DFT results

[r2SCAN+rVV10] iridium (111) in contact with zirconia (210) (polar orthorhombic hafnia type) (remark: this method failed a lab check: a work of adhesion's change between two substrates): work of separation = 1.25 J/m², work of adhesion (at most twice the metal's surface energy) = 1.25 J/m², contact angle = 125 degrees
[r2SCAN+rVV10] VSnAs2 in C2/m: density = 6.98 g/cm³, energy above competing phases = 81 meV/atom, cohesive energy = 3.93 eV/atom, states at Fermi level = 0.25 per eV per atom
[PBEsol+DMFT] CoPt5 in Cmmm: largest lasting moment of a d shell in the paramagnet = 1.743 μB, largest instantaneous moment of a d shell = 1.974 μB, mass enhancement of the quasiparticles = 2.767
[r²SCAN] TiTaC2 in R-3m: volume = 10.6 Å³ per atom
[r2SCAN+rVV10] Ge3As2Se6 in R-3m: electrons per atom (filled shells, Se 4p) = 4.3, band centre from the valence band top (filled shells, Se 4p) = -3.48 eV
[r²SCAN] RbLaIn2Cl6 in R3, +1.6% biaxial strain in the (10-10) plane, other dimensions held: lowest optical phonon at the zone centre (negative if imaginary) = 30.05 cm⁻¹, mean electronic relative permittivity = 2.988, long-wavelength refractive index (mean over directions) = 1.729
[r²SCAN] NbMn2Pt in P4/mmm: unscreened plasma energy of free electrons = 3.90 eV, least unscreened plasma energy over polarisations = 3.60 eV, lowest plasmon = 13.22 eV, sunlight absorbed by an opaque piece = 42 %, daylight through a 10 nm film = 15 %, width of hyperbolic range = 0.00 eV
[PET-OMAD-S (machine-learned potential)] Pd3ZnO6 in Cmmm, -1.5% uniaxial strain along [010], other dimensions held: energy relative to the unstrained cell = 2.583 meV/atom, uniaxial stress, positive in tension = -5.128 GPa
[HSE06 + SOC] cryolite-type sodium aluminum hexahydride, holes: Seebeck coefficient at 900 K (doping 1e+18 per cm³) = 733 μV/K, Seebeck coefficient at 900 K (doping 1e+19 per cm³) = 535 μV/K, Seebeck coefficient at 900 K (doping 1e+20 per cm³) = 338 μV/K, Seebeck coefficient at 900 K (doping 1e+21 per cm³) = 154 μV/K
[r2SCAN+rVV10] Gd2(C3H2O6)3·6H2O in R32: bulk modulus = 41 GPa
[r2SCAN+rVV10] Im-3m Na(110) on Cmc21 MoP2(010): work of separation = 1.19 J/m², shortest distance across = 2.78 Å, contact potential = -2.03 eV
[r²SCAN] Li3RhH6 in Pnma: nearest neighbours (Rh–H) = 1.62 Å, nearest neighbours (Li–H) = 1.84 Å
[r²SCAN] Pd2Au5In in Pbam: unscreened plasma energy of free electrons = 5.09 eV, least unscreened plasma energy over polarisations = 4.89 eV, plasmonic quality −ε1/ε2 at 633 nm = 0.75, sunlight absorbed by an opaque piece = 30 %, daylight through a 10 nm film = 34 %, width of hyperbolic range = 0.00 eV
[HSE06] amorphous InGaZnO4, Ga vacancy, mean over sites (remark: this method failed its lab check; a learned potential made the glass): effective correlation energy U (charge -2) = -0.54 eV
[r²SCAN] bcc Sn in Im-3m: states at the Fermi level = 0.55 per eV per atom
[r2SCAN+rVV10 with HSE06 band edges] hexagonal zinc oxide (0001)A/orthorhombic Ag2GeS3 (010) stack: valence offset (film less substrate) = -1.47 eV, conduction offset (film less substrate) = -0.571 eV
[PET-MAD-S 1.6 (machine-learned potential)] SrIn5 in P6/mmm: formation energy = -0.31 eV per atom
[r²SCAN] Sc4ZnC2Sb in P-6m2: interband ε2 (3 eV) = 9.3, interband ε2 (5 eV) = 6.2
[r2SCAN+rVV10] ferroelectric orthorhombic hafnium oxide (210) on top of hexagonal tungsten mononitride (0001) (remark: this method missed its lab check): static permittivity of the film's bulk crystal along the normal = 19.4, electronic permittivity of the film's bulk crystal along the normal = 4.71
[r2SCAN+rVV10] C9H7AgN2 in P21: electron mass (at 2° from a) = 1.5 m_e, electron mass (along b) = 3.2 m_e, electron mass (at 2° from the normal to the ab plane) = 6.7 m_e
[HSE06 + SOC] Ag2CdSiTe3Se in Cm, electrons: highest power factor over relaxation time (300 K) = 2.9 ×10¹⁰ W/(m K² s), highest power factor over relaxation time (600 K) = 11 ×10¹⁰ W/(m K² s), highest power factor over relaxation time (900 K) = 23 ×10¹⁰ W/(m K² s)
[HSE06] Ba2EuPoO6 in C2/m: calculated band gap = 0.21 eV
[r²SCAN] Pd5InGe in P4/mmm: elastic constant (C11) = 212 GPa, elastic constant (C12) = 137 GPa, elastic constant (C13) = 131 GPa, elastic constant (C33) = 217 GPa, elastic constant (C44) = 65.1 GPa, elastic constant (C66) = 75.9 GPa
[r2SCAN+U] Sr12Zn2Co6O25 in C2/m: field gradient Vzz (Zn) = -0.94 ×10²¹ V/m², field gradient's asymmetry (Zn) = 0.31, quadrupole coupling size (Zn) = 2.77 MHz, highest NQR line (Zn) = 0.816 MHz